First-principles data

According to r²SCAN, Zn6MnSc2 (P-3m1) has a mean Bader charge (Sc) of 1.52 e, a mean Bader charge (Mn) of -0.03 e and a mean Bader charge (Zn) of -0.50 e.
According to r²SCAN, ReGd2C2 (Pnma) has a mean Bader charge (Gd) of 1.57 e, a mean Bader charge (Re) of 0.13 e and a mean Bader charge (C) of -1.64 e.
At the r²SCAN level, InTa3 (P4/mmm) shows a mean Bader charge (Ta) of 0.20 e and a mean Bader charge (In) of -0.60 e.
According to r²SCAN, Rh4MgY2As3 (P-4m2) has a mean Bader charge (Y) of 1.78 e, a mean Bader charge (Mg) of 1.58 e, a mean Bader charge (Rh) of -0.86 e and a mean Bader charge (As) of -0.56 e.